Computed values

compound & space group & method & lowest optical-branch frequency at the BZ center (negative for an imaginary mode) [cm⁻¹] \\
\hline
SrTaN2 (strontium tantalum nitride) & R-3m & PET-OMat-S (machine-learned potential) & 98.94 \\